DFT (LDA) predicts that 1T-NiTe2 (P-3m1) has a conventional cell volume (3 atoms) of 64.14 Å³.
DFT (r2SCAN) predicts that DyPt3Be2 (P6/mmm) has a conventional cell volume (Z = 1) of 88.98 Å³.
DFT-PBEsol gives Cu7Ru2 (Immm, No. 71) a conventional cell volume (18 atoms) of 215.0 Å³.
rev-vdW-DF2 predicts that lanthanum tribromide (LaBr3) (Cmcm, No. 63) has a conventional cell volume of 490.1 Å³ and a number of formula units Z of 4.
DFT-PBEsol gives SnHgCu2S2Se2 (C2, No. 5) a conventional cell volume of 358.6 Å³ and a number of atoms in the cell of 16.
HSEsol gives Co15Zn8LuS32 (R-3m, No. 166) a conventional cell volume (hexagonal axes) of 2626 Å³ and a number of atoms in the cell of 168.
DFT (r2SCAN) gives Ba2NBr (R-3m, No. 166) a conventional cell volume (hexagonal axes, Z = 3) of 351.8 Å³.
r2SCAN+rVV10 predicts that Li2BaSiSe4 (I-42m) has a conventional cell volume (16 atoms) of 397.4 Å³.
DFT (r2SCAN) predicts that AlSc3N4 (I4/mmm, No. 139) has a conventional cell volume of 172.4 Å³ and a number of formula units Z of 2.
DFT (r2SCAN) gives ZnPd2Mg3 (Cmmm, No. 65) a conventional cell volume of 193.6 Å³, a number of formula units Z of 2 and a volume per atom of 16.13 Å³.
DFT (r2SCAN) predicts that Pd5YCaAsP (P4mm, No. 99) has a conventional cell volume (9 atoms) of 155.8 Å³.
DFT-PBEsol gives TaTiSi4 (F222, No. 22) a conventional cell volume (Z = 4) of 337.2 Å³ and a volume per atom of 14.05 Å³.
DFT-PBEsol predicts that IrLi (P-6m2, No. 187) has a conventional cell volume (Z = 1) of 26.26 Å³.
vdW-DF-cx predicts that SnHf8Te7Se32 (C2/m, No. 12) has a conventional cell volume (Z = 2) of 2489 Å³.
SevenNet-0+D3(BJ) (machine-learned potential) gives Bi8Te3 (R-3m, No. 166) a conventional cell volume (hexagonal axes) of 1123 Å³ and a number of atoms in the cell of 33.
DFT (r2SCAN) predicts that ZrGdAs (I4/mmm, No. 139) has a conventional cell volume (Z = 4) of 271.7 Å³ and a volume per atom of 22.64 Å³.